First-principles data

a Sn (100)/TiO2 (001) (anatase structure) stack was studied in r2SCAN+rVV10 (remark: this method failed a lab check: a work of adhesion's change between two substrates), where its work of separation equals 0.67 J/m², its work of adhesion (at most twice the metal's surface energy) equals 0.67 J/m² and its contact angle equals 82 degrees.

Within r2SCAN+rVV10, Pm-3m ErMg(110) on P3121 Te(10-10) (remark: this method failed a lab check: work of separation) is found to have a work of separation of 2.42 J/m².

Within r2SCAN+rVV10, tetragonal ZrH2 (101)/tetragonal Sr2Nb5O9 (001) is found to have a work of separation of 1.67 J/m², a shortest distance across of 1.97 Å and a contact potential of 0.772 eV.

cubic RhSi (100)/L10 NbIr (101) was studied in r2SCAN+rVV10, where its work of separation equals 3.82 J/m², its shortest distance across equals 2.41 Å and its contact potential equals 0.278 eV.

F-43m ZnS(100) on R-3 La4Ti3O12(10-14) was studied in r2SCAN+rVV10, where its work of separation equals 1.03 J/m², its shortest distance across equals 1.99 Å and its interface dipole equals 1.92 eV.

tetragonal CaO2 (001)/orthorhombic GeS (100) was studied in r2SCAN+rVV10, where its work of separation equals 0.83 J/m², its shortest distance across equals 1.69 Å and its interface dipole equals 0.17 eV.

Within r2SCAN+rVV10, cubic GaN (110)/monoclinic Ta2O5 (110) is found to have a work of separation of 1.37 J/m², a shortest distance across of 1.92 Å and an interface dipole of 0.37 eV.

rock-salt ErAs (100)/anti-Ruddlesden–Popper Ca4Bi2O (001) was studied in r2SCAN+rVV10 (remark: this method failed a lab check: work of separation), where its work of separation equals 0.616 J/m².

rutile RuO2 (100)/cubic ZnS (110) was studied in r2SCAN+rVV10 (remark: this method failed a lab check: work of separation), where its work of separation equals 0.621 J/m².

tetragonal ZrS (001)/hexagonal Ti5Si3 (10-10) was studied in r2SCAN+rVV10, where its work of separation equals 2.55 J/m², its shortest distance across equals 2.47 Å and its contact potential equals -0.30 eV.

Fm-3m LiCl(100) on Ia-3 In2O3(100) was studied in r2SCAN+rVV10, where its work of separation equals 0.78 J/m², its shortest distance across equals 1.80 Å and its interface dipole equals -0.52 eV.

hexagonal Ti2AlC (0001)/zircon-type YVO4 (110) was studied in r2SCAN+rVV10 (remark: this method failed a lab check: work of separation), where its work of separation equals 2.99 J/m².

Within r2SCAN+rVV10, CuZn(110) on HfO2(111) (baddeleyite structure) (remark: this method failed a lab check: a work of adhesion's change between two substrates) is found to have a work of separation of 0.92 J/m², a work of adhesion (at most twice the metal's surface energy) of 0.92 J/m² and a contact angle of 115 degrees.

Within r2SCAN+rVV10, cubic NiAl (110)/trigonal BaMg2P2 (0001), lattice match 2 (remark: this method failed a lab check: work of separation) is found to have a work of separation of 1.18 J/m².

bcc Li (111)/rhombohedral Zr3O (0001) was studied in r2SCAN+rVV10, where its work of separation equals 1.82 J/m², its shortest distance across equals 2.80 Å and its contact potential equals -1.49 eV.

Pnma NiGe(001) on Cmcm TlI(010) was studied in r2SCAN+rVV10 (remark: this method failed a lab check: work of separation), where its work of separation equals 0.541 J/m².

bcc Na (100)/β′-NbRu (101) was studied in r2SCAN+rVV10, where its work of separation equals 1.40 J/m², its shortest distance across equals 2.79 Å and its contact potential equals -1.81 eV.

Within r2SCAN+rVV10, trigonal Ti2O (0001)/rhombohedral YOF (0001) (remark: this method failed a lab check: work of separation) is found to have a work of separation of 0.98 J/m².

Within r2SCAN+rVV10, orthorhombic Ca2Ga2O5 (010)/orthorhombic TlF (100) is found to have a work of separation of 0.42 J/m², a shortest distance across of 2.81 Å and an interface dipole of 0.25 eV.

Within r2SCAN+rVV10, Ba(110) on TiAl-ended Ti3AlN(001) (antiperovskite structure) is found to have a work of separation of 1.34 J/m², a work of adhesion (at most twice the metal's surface energy) of 0.80 J/m², a contact angle of 0 degrees and a spacing of 2.99 Å.

Within r2SCAN+rVV10, anti-ThCr2Si2-type Gd2BiO2 (001)/L12 ScRh3 (100), lattice match 2 is found to have a work of separation of 3.31 J/m², a shortest distance across of 2.76 Å and a contact potential of -0.951 eV.

Within r2SCAN+rVV10, B2 ErMg (100)/cubic TaN (100), lattice match 2 is found to have a work of separation of 2.59 J/m², a shortest distance across of 2.14 Å and a contact potential of -0.0345 eV.

Within r2SCAN+rVV10, Bi(0001) on YTaO4(−111) (M′-fergusonite structure) (remark: this method failed a lab check: a work of adhesion's change between two substrates) is found to have a work of separation of 0.32 J/m², a work of adhesion (at most twice the metal's surface energy) of 0.32 J/m² and a contact angle of 88 degrees.

Within r2SCAN+rVV10, fcc Pb (100)/cubic RbI (100) (remark: this method failed a lab check: work of separation) is found to have a work of separation of 0.246 J/m².

Pm-3n V3Si(100) on Ibam Ba2ZnBi2(010) was studied in r2SCAN+rVV10 (remark: this method failed a lab check: work of separation), where its work of separation equals 1.27 J/m².

rhombohedral Sb (0001)/tetragonal MoO2 (100), lattice match 2 was studied in r2SCAN+rVV10, where its work of separation equals 0.373 J/m², its shortest distance across equals 2.83 Å and its contact potential equals -2.07 eV.

Within r2SCAN+rVV10, orthorhombic Mo2C (010)/orthorhombic YSi (010) is found to have a work of separation of 2.72 J/m², a shortest distance across of 2.27 Å and a contact potential of 1.75 eV.

fcc Co (110)/monoclinic V2O5 (001) was studied in r2SCAN+rVV10 (remark: this method failed a lab check: work of separation), where its work of separation equals 2.06 J/m².

Within r2SCAN+rVV10, cubic In2O3 (110)/cubic RuGe (110) is found to have a work of separation of 1.82 J/m², a shortest distance across of 1.80 Å and an interface dipole of -0.93 eV.

rhombohedral InSe (0001)/PbFCl-type NdOCl (001) was studied in r2SCAN+rVV10, where its work of separation equals 0.192 J/m², its shortest distance across equals 3.52 Å and its interface dipole equals -0.0349 eV.

Within r2SCAN+rVV10, orthorhombic Sb2Se3 (100)/rhombohedral BaTiO3 (11-20) is found to have a work of separation of 0.55 J/m², a shortest distance across of 3.01 Å and an interface dipole of 0.01 eV.

Pnma LaLuO3(100) on I-42d CuGaSe2(110) was studied in r2SCAN+rVV10, where its work of separation equals 1.12 J/m², its shortest distance across equals 1.85 Å and its interface dipole equals -0.844 eV.